Formula  Symmetry  System  Theory  mid-gap defect formation energy in the most favourable chemical-potential limit [eV]
PaOI3  Cmcm  substitutional zirconium on the protactinium site (Zr_Pa)  the study of a defect (r2SCAN+rVV10, against HSE06's band edges, with one trapped carrier's self-interaction removed)  0.74